Formula; Symmetry; Method; Result
Zr₂PdPt₅ intermetallic; Pbam; DFT-r2SCAN; "mean atoms-in-molecules (AIM) charge on Zr 1.95 e; mean atoms-in-molecules (AIM) charge on Pd -0.35 e; mean atoms-in-molecules (AIM) charge on Pt -0.71 e"
K₃NaP₂O₆F₂; P3̄m1; DFT-r2SCAN; "mean atoms-in-molecules (AIM) charge on K 0.88 e; mean atoms-in-molecules (AIM) charge on Na 0.90 e; mean atoms-in-molecules (AIM) charge on P 3.85 e; mean atoms-in-molecules (AIM) charge on O -1.58 e; mean atoms-in-molecules (AIM) charge on F -0.86 e"